[DFT-r2SCAN] LaInPO in R-3m: lattice vibrational entropy at 50 K = 12.4 J/(mol K), lattice vibrational entropy at 100 K = 38.8 J/(mol K), lattice vibrational entropy at 200 K = 85.6 J/(mol K), lattice vibrational entropy at 298 K = 120.0 J/(mol K), lattice vibrational entropy at 600 K = 185.6 J/(mol K), lattice vibrational entropy at 1000 K = 236.0 J/(mol K)
[PBEsol+DMFT] TiRhCo2 in I4/mmm, 4.5 GPa: Sommerfeld coefficient γ = 17.152 mJ/(mol K²)
[r2SCAN+U] Ca2VO4 in I-42d: lattice vibrational entropy at 50 K = 7.7 J/(mol K), lattice vibrational entropy at 100 K = 32.2 J/(mol K), lattice vibrational entropy at 200 K = 91.0 J/(mol K), lattice vibrational entropy at 298 K = 140.0 J/(mol K), lattice vibrational entropy at 600 K = 246.4 J/(mol K), lattice vibrational entropy at 1000 K = 331.1 J/(mol K)
[r2SCAN+rVV10] non-crystalline Ta–Ga–Hf–O (17.9 at.% Ta, 9.6 at.% Ga, 4.5 at.% Hf and 68.1 at.% O) (remark: a learned potential made the glass): vibrational entropy at 300 K = 2.43 k_B per atom, ZPVE = 71.4 meV atom⁻¹
[PBEsol+DMFT] Ru2Co3 in Immm, (110) surface, d_slab = 8.4 Å: Sommerfeld coefficient γ = 56.50 mJ/(mol K²)
[DFT-r2SCAN] Ni9PdPt2 in P4/mmm: E_above_hull = 14 meV atom⁻¹, E_coh = 4.83 eV atom⁻¹, total DOS at the Fermi energy = 1.26 per eV per atom, bare Sommerfeld coefficient = 35.8 mJ/(mol K²), crystallographic density D_x = 11.97 g/cm³, energy of formation including the spin-orbit interaction = -0.047 eV atom⁻¹
[PET-OMAD-S (machine-learned potential)] Sc4SbAs3 in Pm-3m (remark: doubtful: differences from other cells or methods may come from unequal k-meshes, smearings or other settings): average linear CTE at 300 K = 9.880 ppm/K, Grüneisen γ(300 K) = 1.288, isobaric heat capacity C_p at T = 300 K = 189.52 J/(mol K), standard entropy at 298.15 K = 256.64 J/(mol K)
[DFT-r2SCAN] Hf3In in Pm-3m: E_above_hull = 0.0 meV atom⁻¹, E_coh = 5.56 eV atom⁻¹, total DOS at the Fermi energy = 0.74 per eV per atom, bare Sommerfeld coefficient = 6.96 mJ/(mol K²), crystallographic density D_x = 12.56 g/cm³, energy of formation including the spin-orbit interaction = -0.182 eV atom⁻¹
[PBEsol+DMFT] beta-cobalt (Co), -1% uniaxial strain parallel to [001]: Sommerfeld coefficient γ = 11.60 mJ/(mol K²) [experiment: unstrained Co (P63/mmc): Sommerfeld coefficient = 4.73 mJ/(mol K²) (low-temperature specific heat)]
[DFT-r2SCAN] Sm5Si3C in P63/mcm: total DOS at the Fermi energy = 0.85 per eV per atom, bare Sommerfeld coefficient = 18.09 mJ/(mol K²), crystallographic density D_x = 6.53 g/cm³
[DFT-r2SCAN] Hf2Ru5GeB2 in P4/mbm: E_above_hull = 0.0 meV atom⁻¹, E_coh = 6.77 eV atom⁻¹, total DOS at the Fermi energy = 0.35 per eV per atom, bare Sommerfeld coefficient = 8.2 mJ/(mol K²), crystallographic density D_x = 12.08 g/cm³, energy of formation including the spin-orbit interaction = -0.724 eV atom⁻¹
[DFT-r2SCAN] BaCoIrP2 in I-4m2: E_above_hull = 28 meV atom⁻¹, E_coh = 5.04 eV atom⁻¹, total DOS at the Fermi energy = 0.56 per eV per atom, bare Sommerfeld coefficient = 6.55 mJ/(mol K²), crystallographic density D_x = 7.95 g/cm³, energy of formation including the spin-orbit interaction = -0.901 eV atom⁻¹